First-principles data

We ran r2SCAN on Na2NiGa6Al20O41 in C2/m and found that its cell volume is 1379 Å³ and its number of atoms in the cell is 140.
We ran PBEsol on HfSiO4 in P21/m, No. 11 and found that its cell volume is 126.3 Å³ and its number of atoms in the cell is 12.
When Cu4AgNi2Ru in R-3m, No. 166 is calculated with r2SCAN, the cell volume (hexagonal axes, Z = 3) is 296.2 Å³ and the volume per atom is 12.34 Å³.
When Ca2SnH2 in I4/mmm is calculated with r2SCAN, the cell volume is 190.3 Å³ and the number of formula units Z is 2.
When Al3B3N5P in Cm, No. 8 is calculated with r2SCAN+D3(BJ), the cell volume (24 atoms) is 291.5 Å³.
When CuScS2 in P3m1, No. 156 is calculated with SevenNet-0+D3(BJ) (machine-learned potential), the cell volume (4 atoms) is 70.55 Å³.
We ran CHGNet 0.3.0 (machine-learned potential) on AlRu2Nb in P4/mmm, No. 123 and found that its cell volume is 59.27 Å³, its number of formula units Z is 1 and its volume per atom is 14.82 Å³.
When HgMg3S2Se2 in Pmm2, No. 25 is calculated with r2SCAN, the cell volume is 201.5 Å³, the number of formula units Z is 1 and the volume per atom is 25.19 Å³.
When GeNb3C3Sn in Pmm2 is calculated with PBEsol, the cell volume is 131.7 Å³ and the number of formula units Z is 1.
When PtIrRu4W2 in Amm2, No. 38 is calculated with PBEsol, the cell volume (16 atoms) is 225.0 Å³.
When Ca3N2 in C2/m is calculated with r2SCAN, the cell volume (Z = 6) is 513.6 Å³.
We ran PBEsol on SnGeSi in P3m1, No. 156 and found that its cell volume (Z = 2) is 153.2 Å³.
We ran HSE06 on famatinite In0.25Ga0.75As and found that its cell volume (16 atoms) is 387.7 Å³.
When ZrCo4Ge6 in I-42m is calculated with PBEsol, the cell volume is 318.8 Å³ and the number of atoms in the cell is 22.
When BaAg2Sn2 in I4/mmm is calculated with r2SCAN, the cell volume is 270.6 Å³ and the number of atoms in the cell is 10.
When In in R-3m, No. 166 is calculated with PBE, the cell volume (hexagonal axes) is 84.33 Å³, the number of atoms in the cell is 3 and the volume per atom is 28.11 Å³.
When Bi2InLiCs2 in Ibam, No. 72 is calculated with r2SCAN+rVV10, the cell volume is 915.4 Å³ and the number of formula units Z is 4.
We ran PBEsol on Zn5Se4Te in Immm, No. 71 and found that its cell volume is 384.7 Å³, its number of formula units Z is 2 and its volume per atom is 19.23 Å³.
When Pb2HgO2(SO4) in P-1 is calculated with r2SCAN, the cell volume (20 atoms) is 333.4 Å³.
We ran r2SCAN on Al5Mo in P6322, No. 182 and found that its cell volume is 181.5 Å³, its number of atoms in the cell is 12 and its volume per atom is 15.13 Å³.
We ran MACE-MPA-0 (machine-learned potential) on ordered SrHf0.5Zr0.5S2O in C2/m, No. 12 and found that its cell volume (20 atoms) is 406.2 Å³.
When HgTi in Pmma, No. 51 is calculated with MACE-MPA-0 (machine-learned potential), the cell volume is 74.65 Å³, the number of formula units Z is 2 and the volume per atom is 18.66 Å³.
We ran LDA on AlAg in P63/mmc, No. 194 and found that its cell volume (Z = 2) is 63.05 Å³ and its volume per atom is 15.76 Å³.
When In2PdLaSi in Imm2, No. 44 is calculated with vdW-DF3-opt2, the cell volume (10 atoms) is 220.2 Å³.
When Cs2CuNiAs2 in P1 is calculated with r2SCAN, the cell volume (6 atoms) is 184.9 Å³.
We ran HSE06+D3(BJ) on TiPt2Se5Te in Cm and found that its cell volume (18 atoms) is 389.6 Å³.
When AsGa2AlN4 in P-4m2, No. 115 is calculated with PBEsol, the cell volume (8 atoms) is 96.92 Å³.
When Hf5BN4 in I4/m, No. 87 is calculated with r2SCAN, the cell volume is 240.8 Å³ and the number of atoms in the cell is 20.
When Pt8In2B in P4/mmm is calculated with r2SCAN, the cell volume (Z = 1) is 168.5 Å³.
We ran r2SCAN on Sc4B3Bi in P3m1, No. 156 and found that its cell volume is 141.6 Å³ and its number of formula units Z is 1.
We ran vdW-DF2 on calcite-type MgCO3 and found that its cell volume (hexagonal axes, Z = 6) is 294.0 Å³ and its volume per atom is 9.800 Å³.
We ran r2SCAN on BeCdSeTe in P3m1, No. 156 and found that its cell volume is 205.5 Å³ and its number of atoms in the cell is 8.